Simulation summary

Within r²SCAN, LiAgHgO2 (Cc) is found to have a cell volume (Z = 4) of 312.0 Å³.
Within PBEsol, tetragonal SrTi₂SnO₆ (P4/mmm, #123) is found to have a unit cell volume of 118.4 Å³ and a number of formula units Z of 1.
tetragonal Ru₄CuGa₅ (P4/mmm, #123) was studied in PET-MAD-S 1.6 (machine-learned potential), where its unit cell volume (10 atoms) equals 134.2 Å³ and its volume per atom equals 13.42 Å³.
Within r2SCAN+U, triclinic NaTl₂CuF₈ (P1̄, #2) is found to have a unit cell volume of 165.5 Å³, a number of atoms in the cell of 12 and a volume per atom of 13.79 Å³.
Within r²SCAN, monoclinic SrLaZnTaO₆ (P2₁, #4) is found to have a volume of the conventional unit cell of 256.6 Å³, a number of formula units Z of 2 and a volume per atom of 12.83 Å³.
η-Mo₆Fe₆C was studied in r²SCAN, where its volume of the unit cell (Z = 8) equals 1342 Å³ and its volume per atom equals 12.90 Å³.
ZnTe (P63mc) was studied in Stillinger-Weber (force field), where its unit cell volume equals 227.1 Å³, its number of formula units Z equals 4 and its volume per atom equals 28.38 Å³.
orthorhombic ZrTi₂TaSi₈ (Pmm2, #25) was studied in r²SCAN, where its cell volume (Z = 1) equals 179.6 Å³ and its volume per atom equals 14.96 Å³.